At the the study of a defect in HSE06 (with r2SCAN+rVV10's lattice and size correction) level, a selenium-on-antimony antisite in NdSb3Se6 in P21/m (remark: 4f levels left out) shows a depth of the defect donor level from the conduction band edge (HSE06 hybrid functional) of 0.92 eV, an EA − E_VBM of the defect (HSE06) of 0.22 eV and a depth of the deepest CTL from the closest band edge (HSE06 hybrid functional) of 0.22 eV.